With r2SCAN, we obtain for AIS in R-3m (absolute temperature 300 K) a grain-interior phonon thermal conductivity parallel to a at 100 nm grain size of 2.8 W/(m K), a lattice thermal conductivity along the b axis within a single 100 nm grain of 2.8 W/(m K) and a grain-interior phonon thermal conductivity parallel to c at 100 nm grain size of 3.7 W/(m K).
With r2SCAN, we obtain for BYF in C2/m (absolute temperature 600 K) a grain-interior phonon thermal conductivity parallel to a at 100 nm grain size of 1.6 W/(m K), a lattice thermal conductivity along the b axis within a single 100 nm grain of 1.4 W/(m K) and a grain-interior phonon thermal conductivity parallel to c at 100 nm grain size of 1.7 W/(m K).
Calculations on Sr3P4 in Fdd2 (at 300 K) with r2SCAN+rVV10 yield a grain-interior phonon thermal conductivity parallel to a at 100 nm grain size of 1.7 W/(m K), a lattice thermal conductivity along the b axis within a single 100 nm grain of 1.4 W/(m K) and a grain-interior phonon thermal conductivity parallel to c at 100 nm grain size of 1.9 W/(m K).
Calculations on MoMn2P12 in C2/c (absolute temperature 300 K) with r2SCAN yield a grain-interior phonon thermal conductivity parallel to a at 100 nm grain size of 15 W/(m K), a lattice thermal conductivity along the b axis within a single 100 nm grain of 16 W/(m K) and a grain-interior phonon thermal conductivity parallel to c at 100 nm grain size of 13 W/(m K).
With r2SCAN+rVV10, we obtain for Ba3SnO in Imma (absolute temperature 300 K) a grain-interior phonon thermal conductivity parallel to a at 100 nm grain size of 0.92 W/(m K), a lattice thermal conductivity along the b axis within a single 100 nm grain of 0.93 W/(m K) and a grain-interior phonon thermal conductivity parallel to c at 100 nm grain size of 0.96 W/(m K).
Calculations on RhGeTe3 in R-3 (at 300 K) with r2SCAN+rVV10 yield a grain-interior phonon thermal conductivity parallel to a at 100 nm grain size of 6.6 W/(m K), a lattice thermal conductivity along the b axis within a single 100 nm grain of 6.6 W/(m K) and a grain-interior phonon thermal conductivity parallel to c at 100 nm grain size of 0.60 W/(m K).
Calculations on SrScO(AsO4) in C2/c (at 600 K) with r2SCAN yield a grain-interior phonon thermal conductivity parallel to a at 100 nm grain size of 1.6 W/(m K), a lattice thermal conductivity along the b axis within a single 100 nm grain of 1.5 W/(m K) and a grain-interior phonon thermal conductivity parallel to c at 100 nm grain size of 1.7 W/(m K).
Calculations on Sr2TbCu2GaO7 in Ima2 (at 600 K) with r2SCAN yield a grain-interior phonon thermal conductivity parallel to a at 100 nm grain size of 1.2 W/(m K), a lattice thermal conductivity along the b axis within a single 100 nm grain of 1.9 W/(m K) and a grain-interior phonon thermal conductivity parallel to c at 100 nm grain size of 2.1 W/(m K).
With r2SCAN, we obtain for BiCuZrS4 in Imma (at 300 K) a grain-interior phonon thermal conductivity parallel to a at 100 nm grain size of 1.5 W/(m K), a lattice thermal conductivity along the b axis within a single 100 nm grain of 1.3 W/(m K) and a grain-interior phonon thermal conductivity parallel to c at 100 nm grain size of 1.4 W/(m K).
Calculations on SrCaSb in I4/mmm (absolute temperature 600 K) with r2SCAN+rVV10 yield a grain-interior phonon thermal conductivity parallel to a at 100 nm grain size of 2.1 W/(m K), a lattice thermal conductivity along the b axis within a single 100 nm grain of 2.1 W/(m K) and a grain-interior phonon thermal conductivity parallel to c at 100 nm grain size of 1.1 W/(m K).
With r2SCAN, we obtain for NaLi2PO4 in Pnma (absolute temperature 600 K) a grain-interior phonon thermal conductivity parallel to a at 100 nm grain size of 1.6 W/(m K), a lattice thermal conductivity along the b axis within a single 100 nm grain of 3.0 W/(m K) and a grain-interior phonon thermal conductivity parallel to c at 100 nm grain size of 1.9 W/(m K).
Calculations on monoclinic cerium niobate (absolute temperature 600 K) with r2SCAN+U yield a grain-interior phonon thermal conductivity parallel to a at 100 nm grain size of 1.7 W/(m K), a lattice thermal conductivity along the b axis within a single 100 nm grain of 1.5 W/(m K) and a grain-interior phonon thermal conductivity parallel to c at 100 nm grain size of 1.9 W/(m K).